KVWO6 (Cc, No. 9) by at 0 K, r2SCAN -> largest component of the clamped Pockels tensor 44.55 pm/V, max. n³r^S/ε (ε parallel to the field) 16.57 pm/V, constant-strain EO figure of merit n³r in the most favorable direction 412.6 pm/V